Sn₂PbZn₃As₂P₄ [I2₁2₁2₁] / PET-MAD-S 1.6 (machine-learned potential) / unit cell volume: 1150 Å³ / number of atoms in the cell: 48
RhZr₂ [I4/mmm] / DFT (PBEsol) / unit cell volume: 112.1 Å³ / number of atoms in the cell: 6
V₂Cr₃TlS₈ [Cm] / DFT (r2SCAN) / conventional cell volume (28 atoms): 520.5 Å³
Pd₂Ni₅Co₂ [C2/m] / DFT (r2SCAN) / unit cell volume: 209.7 Å³ / number of atoms in the cell: 18
YSrNO [P4/mmm] / WC / cell volume V: 62.07 Å³ / number of atoms in the cell: 4
ordered NbS₀.₇₅Se₁.₂₅ [P3m1] / rVV10 / cell volume V: 264.0 Å³ / number of atoms in the cell: 12
SiGe₇ [P4̄3m] / DFT (PBE) / unit cell volume: 189.1 Å³ / number of formula units Z: 1 / volume per atom: 23.63 Å³
ZnRhHf₄ [P4/mmm] / DFT (r2SCAN) / cell volume: 114.3 Å³ / number of atoms in the cell: 6
cubic SnCsCl₃ [Pm3̄m] / PET-MAD-S 1.6+D3(BJ) (machine-learned potential) / cell volume V: 169.7 Å³ / number of formula units Z: 1
Rh₂FeNb₃ [P4/mmm] / DFT (r2SCAN) (remark: doubtful) / unit cell volume (Z = 1): 92.05 Å³
CdZnSe2 [Pmc21] / DFT-LDA / unit cell volume: 199.5 Å³ / number of formula units Z: 2
TaV2W2Si10 [I4/mmm] / DFT (r2SCAN) / unit cell volume: 398.7 Å³ / number of formula units Z: 2 / volume per atom: 13.29 Å³
ordered Mg₀.₄Cd₀.₄Hg₀.₂Se [C2] / DFT (PBEsol) / unit cell volume (20 atoms): 548.5 Å³ / volume per atom: 27.43 Å³
ordered InAs₀.₅P₀.₅ [P4̄m2] / optB88-vdW / volume of the unit cell: 113.3 Å³ / number of atoms in the cell: 4
SnAu₄Sc [P6/mmm] / DFT (r2SCAN) / cell volume V (6 atoms): 116.5 Å³
rock-salt YS [Fm3̄m] / PET-OMAD-S (machine-learned potential) / cell volume (Z = 4): 162.6 Å³ / volume per atom: 20.32 Å³
TiSc₃N₄ [Pm3̄m] / PET-OMAD-S (machine-learned potential) / conventional cell volume: 84.57 Å³ / number of atoms in the cell: 8 / volume per atom: 10.57 Å³
HgNa₂F₄ [C2/m] / DFT (r2SCAN) / volume of the unit cell: 206.6 Å³ / number of formula units Z: 2
ZnAg [Fd-3m] / DFT (PBEsol) / unit cell volume: 492.6 Å³ / number of atoms in the cell: 32
Zn₇AgY₁₆S₃₂ [P4̄3m] / r²SCANh / unit cell volume: 1331 Å³ / number of formula units Z: 1
Li₄Sb₃Br₃ [Cm] / DFT (PBE) / unit-cell volume (Z = 2): 616.5 Å³
Ga₅Mn₂ [P4/mbm] / DFT (r2SCAN) / cell volume V (Z = 2): 208.5 Å³
Ca3Pd2Si2 [Pbcm] / DFT (r2SCAN) / volume of the unit cell (Z = 4): 603.7 Å³
VScCoS₄ [C2/m] / r²SCAN+rVV10 / cell volume: 997.4 Å³ / number of formula units Z: 8